First-principles data

Q: What does r2SCAN meta-GGA give for Cr<sub>4</sub>RhPd (space group F-43m)?
A: The spectral reflectance R(λ) at 450 nm is 57 %, the spectral reflectance R(λ) at 550 nm is 59 %, the spectral reflectance R(λ) at 633 nm is 59 % and the spectral reflectance R(λ) at 650 nm is 59 %.

Task: estimate the r2SCAN meta-GGA result for LaWB<sub>4</sub> (space group Pbam).
Answer: stiffness coefficient c<sub>44</sub> 208 GPa, stiffness coefficient c<sub>55</sub> 206 GPa and stiffness coefficient c<sub>66</sub> 152 GPa

Q: What does r2SCAN meta-GGA give for Ba<sub>2</sub>SrLaO<sub>4</sub> (space group P2/m)?
A: The average volume of barium atoms by Bader partitioning is 25.3 Å3, the average volume of strontium atoms by Bader partitioning is 17.2 Å3, the average volume of lanthanum atoms by Bader partitioning is 19.9 Å3 and the average volume of oxygen atoms by Bader partitioning is 16.0 Å3.

Task: estimate the r2SCAN meta-GGA result for ZrC7 (space group P-43m).
Answer: net magnetic moment μ 0.0 μ_B/atom

Q: What does r2SCAN meta-GGA give for HfFeP (space group Pnma)?
A: The stiffness coefficient c<sub>11</sub> is 320 GPa, the stiffness coefficient c<sub>12</sub> is 146 GPa, the stiffness coefficient c<sub>13</sub> is 80.2 GPa, the stiffness coefficient c<sub>22</sub> is 294 GPa, the stiffness coefficient c<sub>23</sub> is 115 GPa and the stiffness coefficient c<sub>33</sub> is 261 GPa.

Q: What does r²SCAN+rVV10 give for Ag<sub>2</sub>CdSnS<sub>4</sub> (space group Pmn2<sub>1</sub>)?
A: The calculated VBM–CBM gap is 0.7 eV.

Q: What does HSE06 hybrid DFT give for Cu<sub>2</sub>In<sub>2</sub>Sn (space group P-3m1) (remark: doubtful: it includes the strain energy of another functional's geometry)?
A: The heat of formation is 0.1 eV atom⁻¹.

Q: What does HSE06+SOC give for electron transport in AgZn<sub>2</sub>GaTe<sub>4</sub> (space group I-42m)?
A: The Seebeck coefficient at 900 K and a carrier concentration of 1e+18 cm⁻³ is -387 uV/K, the Seebeck coefficient at 900 K and a carrier concentration of 1e+19 cm⁻³ is -210 uV/K and the Seebeck coefficient at 900 K and a carrier concentration of 1e+20 cm⁻³ is -134 uV/K.

Task: estimate the r²SCAN+rVV10 result for NpO<sub>2</sub>F<sub>2</sub> (space group R-3m).
Answer: magnitude of the spin contribution to the neptunium magnetic moment in the presence of SOC 0.69 μB

Q: What does r2SCAN meta-GGA give for Pd<sub>20</sub>AgAu<sub>3</sub> (space group I4/mmm) (+0.8% uniaxial strain along [110])?
A: The mean atomic volume is 15 Å³/atom.

Q: What does r²SCAN+rVV10 give for Fr<sub>2</sub>K<sub>5</sub>O<sub>2</sub>Br<sub>3</sub> (space group I4/mmm)?
A: The average net Bader charge per Fr atom is 0.79 e, the average net Bader charge per K atom is 0.80 e, the average net Bader charge per O atom is -1.51 e and the average net Bader charge per Br atom is -0.85 e.

Q: What does DFT (PBEsol) give for Pb<sub>7</sub>Bi<sub>2</sub> (space group P-31m) (-0.8% biaxial strain in the (0001) plane) (remark: doubtful: the k-mesh, or the interpolation on it, may be too coarse)?
A: The D(E) averaged from about 0.2 eV below to about 0.2 eV above E<sub>F</sub> is 0.622 states/eV per atom, the E<sub>strain</sub> is 1.232 meV atom⁻¹ and the mean in-plane stress (negative in compression) is -0.642 GPa.

Task: estimate the r²SCAN with HSE06 band edges result for Ti vacancy in Ti2Pd2AlSb (space group I-42d) (remark: further charges may be stable).
Answer: (4−/3−) thermodynamic transition level above the valence band edge 0.75 eV and (4−/3−) thermodynamic transition level below the conduction band edge 0.11 eV

Task: estimate the r²SCAN shifted to the HSE06 gap result for Rb<sub>2</sub>AlH<sub>2</sub>F<sub>3</sub> (space group Cmmm).
Answer: photon energy at which the direct absorption coefficient reaches 1 μm⁻¹ 5.79 eV, calculated E<sub>onset</sub> − E<sub>g</sub> 0.04 eV, photon energy at which the direct absorption coefficient reaches 10 μm⁻¹ 6.91 eV, absorption coefficient at 589 nm from direct transitions 0.00 per μm and theoretical maximum power conversion efficiency of a 0.5 μm thick solar cell from direct absorption 0.0 %

Q: What does derived from HSE06, and from the study of self-trapping (r²SCAN, with the carrier's self-interaction removed), with any spin-orbit correction give for Ti3GeO8 (space group Cmmm)?
A: The calculated E<sub>g</sub> (incl. any SOC shift) − small electron polaron level depth is 2.37 eV.

Task: estimate the r2SCAN meta-GGA result for CaPdTeO<sub>6</sub> (space group P-31c).
Answer: O-site V<sub>zz</sub> -13.2 ×10²¹ V/m², EFG asymmetry parameter η at the O site 0.58, O quadrupolar coupling magnitude 8.14 MHz and highest-frequency O NQR line 2.31 MHz

Q: What does r²SCAN+SOC give for electrons in Cu2HgSiTe3Se (space group Cm) (remark: The undoped crystal's own electrons and holes change the coefficient by 10 μV/K or more up to 10¹⁸ per cm³ at 300 K, up to 10¹⁹ at 600 K and up to 10¹⁹ at 900 K, and the second set's often at heavier doping and lower temperature too. Those values hang on the gap, and on giving electrons and holes the same relaxation time. r2SCAN usually makes a gap too narrow. HSE06 gives these bands a gap of 0.59 eV)?
A: The Seebeck coefficient at 900 K and a carrier concentration of 1e+18 cm⁻³ is -71 uV/K, the Seebeck coefficient at 900 K and a carrier concentration of 1e+19 cm⁻³ is -110 uV/K and the Seebeck coefficient at 900 K and a carrier concentration of 1e+20 cm⁻³ is -123 uV/K.

Q: What does HSE06 hybrid DFT give for rutile RuO<sub>2</sub>?
A: The calculated E<sub>g</sub> (direct) is 0.64 eV.

Q: What does HSE06+SOC give for p-type conduction in YInO<sub>3</sub> (space group R-3c)?
A: The (S²σ/τ)_max at room temperature is 33 ×10¹⁰ W/(m K² s), the (S²σ/τ)_max at T = 600 K is 59 ×10¹⁰ W/(m K² s) and the (S²σ/τ)_max at T = 900 K is 70 ×10¹⁰ W/(m K² s).

Q: What does r²SCAN+rVV10 give for Sr3Hg2Sb4 (space group C2/m)?
A: The N(E<sub>F</sub>) is 0.13 per eV per atom.

Task: estimate the r2SCAN meta-GGA result for Cu3TeS4 (space group Pmn21).
Answer: N(E<sub>F</sub>) 0.69 per eV per atom

Q: What does r2SCAN meta-GGA give for Hf<sub>2</sub>FeZn (space group P4/mmm)?
A: The Hf 5d PDOS per atom integrated over occupied states is 3.3, the E<sub>F</sub>-referenced center of mass of the occupied Hf 5d partial DOS is -2.16 eV, the Fe 3d PDOS per atom integrated over occupied states is 6.9, the E<sub>F</sub>-referenced center of mass of the occupied Fe 3d partial DOS is -1.78 eV, the Zn 3d PDOS per atom integrated over occupied states is 9.9 and the E<sub>F</sub>-referenced center of mass of the occupied Zn 3d partial DOS is -7.34 eV.

Task: estimate the r2SCAN meta-GGA result for TiFe<sub>2</sub>Ni<sub>9</sub> (space group P4/mmm).
Answer: product of resistivity and electron mean free path along the least favourable axis 23.5 ×10⁻¹⁶ Ω m² and spin polarization P of the electric current 37 %

Task: estimate the DFT (PBEsol) result for CdZnGeSe<sub>4</sub> (space group I-4) (-1.5% biaxial strain in the (001) plane) (remark: doubtful).
Answer: directional harmonic mean hole mass ⟨1/m<sub>h</sub>*⟩⁻¹ 0.237 m_0

Q: What does r2SCAN meta-GGA give for alpha-SrTa<sub>2</sub>O<sub>6</sub>?
A: The F<sub>vib</sub> including zero-point energy at 50 K is 66 meV atom⁻¹, the F<sub>vib</sub> including zero-point energy at 100 K is 64 meV atom⁻¹, the F<sub>vib</sub> including zero-point energy at 200 K is 54 meV atom⁻¹, the F<sub>vib</sub> including zero-point energy at 298 K is 37 meV atom⁻¹, the F<sub>vib</sub> including zero-point energy at 600 K is -52 meV atom⁻¹ and the F<sub>vib</sub> including zero-point energy at 1000 K is -226 meV atom⁻¹.

Q: What does r2SCAN meta-GGA give for Y<sub>2</sub>ZnSi (space group P2<sub>1</sub>/m)?
A: The shear elastic modulus is 49.6 GPa, the Young's modulus is 122 GPa, the Poisson ratio is 0.23, the density ρ is 4.92 g/cm³, the hydrostatic bulk modulus is 75.9 GPa and the Ranganathan–Ostoja-Starzewski anisotropy index is 0.44.

Task: estimate the r²SCAN+rVV10 result for AlH<sub>2</sub>SBr<sub>3</sub> (space group P2<sub>1</sub>).
Answer: mean atomic volume 24 Å³/atom

Task: estimate the r²SCAN+rVV10 result for Sr<sub>3</sub>SiO (010) (space group Pnma) (terminated by half a plane of Sr, with O beneath).
Answer: work function 2.1 eV

Q: What does r2SCAN meta-GGA give for Na2Ca2OsO6 (space group C2/m)?
A: The Os–O nearest-neighbor distance is 1.93 Å, the Ca–O nearest-neighbor distance is 2.30 Å and the Na–O nearest-neighbor distance is 2.34 Å.

Task: estimate the r²SCAN+rVV10 result for W2TeSeS2 (space group Cm).
Answer: aa component of the lattice thermal conductivity tensor at room temperature (BTE with r2SCAN force constants) 40.31 W/m·K, phonon thermal conductivity along b at room temperature from r²SCAN Boltzmann transport calculations 45.86 W/m·K, c-axis lattice thermal conductivity at room temperature from the Boltzmann transport equation with r2SCAN 10.78 W/m·K, Λ at κ<sub>cum</sub>/κ<sub>L</sub> = 0.5 (r2SCAN phonon BTE, 300 K) 195.6 nm, κ<sub>L</sub> (avg., isotopically pure, 300 K, r2SCAN-BTE) 30.71 W/m·K and four-phonon scattering rate of heat-carrying phonons normalized to their total rate at room temperature (Boltzmann equation, r2SCAN functional) 1.8 %

Task: estimate the r2SCAN meta-GGA result for amorphous IGZO (In:Zn:Ga = 42:35:23) (remark: a learned potential made the glass).
Answer: static k value 16.158

Task: estimate the HSE06 hybrid DFT result for a Cu vacancy in SrCuSF (space group P4/nmm).
Answer: (−/0) thermodynamic transition level above the valence band edge 0.14 eV and (−/0) thermodynamic transition level below the conduction band edge 2.73 eV